Calculated properties

According to r²SCAN, CaZrAu₂Ga₂ in P-6m2, No. 187 has a unit cell volume of 121.5 Å³, a number of atoms in the cell of 6 and a volume per atom of 20.25 Å³.

At the r2SCAN+rVV10 level, Nb₃Sb₂Te₅ in I-43m, No. 217 shows a volume of the unit cell of 956.4 Å³ and a number of formula units Z of 4.